Formula; Space group; Case; Theory; Result
BaCa4Au5; P4/mmm; -; r2SCAN; "free-carrier plasma frequency 5.08 eV; Fermi-surface rms average of vF 6.24 ×10⁵ m/s; ρλ 13.2 ×10⁻¹⁶ Ω m²; lowest plasma frequency ωp 4.40 eV; max. plasma freq. 5.39 eV; figure of merit ρλ along the optimal transport axis 11.7 ×10⁻¹⁶ Ω m²"
zirconium niobium oxide (ZrNb₃O₆); No. 148; (213̄4) slab, top layer Zr₀.₅Nb₀.₅O₂ (out of ZrNb₃O₆), then Zr₀.₅Nb₂.₅O₄ (out of ZrNb₃O₆) and ZrNb₃O₆; r2SCAN; "vertical relaxation of surface niobium (negative towards the centre of the slab) -0.02 Å; vertical relaxation of surface zirconium (negative towards the centre of the slab) -0.25 Å"
MoW₂Se₄S₂; No. 156; -; r2SCAN; "powder SHG coefficient 5.10 pm/V; maximum second-order NLO coefficient d for co-polarized fundamental and SH waves 6.91 pm/V; Miller's rule coefficient Δ 0.005 pm/V"
WBa₂O₃F₄; No. 9; Oᵢ defect; HSE06; "charge-state transition level (2+/+) referenced to the VBM 1.07 eV; charge-state transition level (2+/+) under the CBM 4.23 eV; charge-state transition level (+/0) referenced to the VBM 1.53 eV; charge-state transition level (+/0) under the CBM 3.77 eV; charge-state transition level (0/2-) referenced to the VBM 3.73 eV; charge-state transition level (0/2-) under the CBM 1.56 eV"
MoRu3; P63/mmc; (10-10) surface; r2SCAN; E_vac − EF 4.7 eV
Pa2AsN2; P-3m1; -; r2SCAN; Pa magnetic moment 0.26 Bohr magnetons
AlGaAsP; No. 160; -; r²SCAN with spin–orbit coupling; undoped thermopower S at 900 K with relaxation time inversely proportional to the DOS -320 uV/K
aluminum arsenide (AlAs); -; migration of the Ca interstitial, +2 charge state; r2SCAN; E_mig for 3D diffusion 1.50 eV